Simulation summary

DFT (r2SCAN) gives MnCo2AgN (space group P4/mmm) a lowest optical phonon at the zone centre (negative if imaginary) of 150.3 cm⁻¹.
rVV10 gives a 2D sheet of TeSe2 (space group R-3m) (3-layer slab) a cleavage energy of 0.43 J/m².
DFT (r2SCAN) predicts that Ru2Zn2P (space group P4/mbm) has an electrons per atom (filled shells, Ru 4d) of 7.7, a band centre from the Fermi level (filled shells, Ru 4d) of -2.84 eV, an electrons per atom (filled shells, Zn 3d) of 10, a band centre from the Fermi level (filled shells, Zn 3d) of -7.53 eV, an electrons per atom (filled shells, P 3p) of 3.4 and a band centre from the Fermi level (filled shells, P 3p) of -5.49 eV.
DFT (r2SCAN) gives ordered Sr0.8Ca0.2F2 (space group I4/m) an electron density of states mass of 0.54 m_e, an effective density of conduction states at 300 K of 9.9e+18 per cm³, a distance to the next conduction band of 1.26 eV, a hole mass of 3.7 m_e, a hole density of states mass of 10 m_e and an effective density of valence states at 300 K of 8e+20 per cm³.